First-principles data

NaBa3NbO6 [R-3c]
functional: r²SCAN
square root of the c-axis mean-square displacement (MSD) of Na at 298 K: 0.087 Å
square root of the mean-square displacement (MSD) of Na along an axis normal to c at 298 K: 0.118 Å
square root of the c-axis mean-square displacement (MSD) of Ba at 298 K: 0.085 Å
square root of the mean-square displacement (MSD) of Ba along an axis normal to c at 298 K: 0.086 Å
square root of the c-axis mean-square displacement (MSD) of Nb at 298 K: 0.068 Å
square root of the mean-square displacement (MSD) of Nb along an axis normal to c at 298 K: 0.067 Å

LiBaP [P-6m2]
functional: r2SCAN+rVV10
theoretical E_g: 1.0 eV